{"formula": "Y5Al3", "sg": "I4/mcm", "xc": "r2SCAN", "states at the Fermi level [per eV per atom]": 0.73}
{"formula": "Ca2Ni4GeSb3", "sg": "P-4m2", "xc": "r2SCAN", "states at the Fermi level [per eV per atom]": 0.52}
{"formula": "Sc5ZrP6", "sg": "C2/m", "xc": "r2SCAN", "states at the Fermi level [per eV per atom]": 0.17}
{"formula": "Ni2AuSn4", "sg": "R-3m", "xc": "r2SCAN", "states at the Fermi level [per eV per atom]": 0.36}
{"formula": "SnVSe2", "sg": "P-6m2", "xc": "r2SCAN", "states at the Fermi level [per eV per atom]": 0.35}
{"formula": "ZrNb2Al4", "sg": "I4/mmm", "xc": "r2SCAN", "states at the Fermi level [per eV per atom]": 0.20}
{"formula": "LiCaPb", "sg": "P-6m2", "xc": "r2SCAN", "states at the Fermi level [per eV per atom]": 0.33}
{"formula": "Ta3NbC2As2", "sg": "P3m1", "xc": "r2SCAN", "states at the Fermi level [per eV per atom]": 0.30}